compound  space group  system  method  remark  result
Pb₄Hf₂Sb₂O₁₃  Imm2  -  r2SCAN meta-GGA  -  6s orbital population per Pb atom (occupied states) 1.8; Pb 6s-band center vs. VBM (occupied states) -5.52 eV; 6p orbital population per Pb atom (occupied states) 1.0; Pb 6p-band center vs. VBM (occupied states) -2.96 eV; 5d orbital population per Hf atom (occupied states) 1.7; Hf 5d-band center vs. VBM (occupied states) -3.20 eV
MgNiSiO4  Pnma  -  r2SCAN+U  -  energy above the convex hull 0.0 meV atom⁻¹; crystallographic density Dx 4.04 g/cm³
Gd₃ScO  Pm3̄m  under biaxial strain of +1.2% in the (001) plane  MACE-MPA-0 (machine-learned potential)  not the ground state  wavenumber of the lowest-lying optical phonon at the Brillouin zone centre (negative if imaginary) 83.50 cm^-1
Ti₃Fe₄Si₄  Immm  -  r2SCAN meta-GGA  With all its spins parallel, the crystal lies 8.9 meV per spin above this order in r2SCAN, which is far less than in the model. So its spins don't follow the model, and none of these values can be relied on  average iron spin moment with its induced spin polarisation included 1.82 μB
Tl₃Ac₂NpTe₆  C2/m  -  r2SCAN+rVV10  -  average volume of thallium atoms by Bader partitioning 33.3 Å³; average volume of actinium atoms by Bader partitioning 27.6 Å³; average volume of neptunium atoms by Bader partitioning 24.6 Å³; average volume of tellurium atoms by Bader partitioning 46.9 Å³
Sc₂VC₃  Pbam  -  r2SCAN meta-GGA  -  ratio of absorption cross-section to particle volume for a small sphere suspended in water at wavelengths of 400 to 700 nm 15 μm²/μm³; ratio of absorption cross-section to particle volume for a small sphere suspended in water at wavelengths of 700 to 1350 nm 8.1 μm²/μm³
Ba8P3NBr4  R-3m  -  r2SCAN+rVV10  -  energy above the convex hull 36 meV atom⁻¹; cohesive energy Ec 4.17 eV/atom; crystallographic density Dx 4.53 g/cm³
KMgAlF₆  Imma  -  r2SCAN meta-GGA  -  computed energy gap 7.40 eV
La₂Hf₂O₇  C2/m  -  MACE-MPA-0 (machine-learned potential)  -  ΔHf -3.65 eV/atom
CaRuIrP₂  P3₂21  -  r2SCAN meta-GGA  -  N(EF) including spin-orbit coupling 0.33 per eV per atom; E_coh with spin-orbit coupling 5.24 eV/atom
Ca₄Sb₂O(001)/SrTe(100) interface, coincidence cell 2  -  -  r2SCAN+rVV10  -  work of separation 0.373 J m⁻²; shortest interatomic distance across the interface 3.51 angstrom; interfacial dipole 0.243 eV
Ni2Fe3Ti(PO4)6  R3  -  r2SCAN+U  -  Ni 3d projected DOS at the Fermi level (states/eV per Ni atom) 0.070; Fe 3d projected DOS at the Fermi level (states/eV per Fe atom) 0.24; Ti 3d projected DOS at the Fermi level (states/eV per Ti atom) 0.013; P 3p projected DOS at the Fermi level (states/eV per P atom) 0.004; O 2p projected DOS at the Fermi level (states/eV per O atom) 0.34